Mn$_{2}$MoO$_{6}$ [#2] by r²SCAN+U → unit cell volume (Z = 2) 212.4 Å³
MnP [#62] by PET-OMat-S (machine-learned potential) → unit cell volume 96.68 Å³, number of atoms in the cell 8, volume per atom 12.08 Å³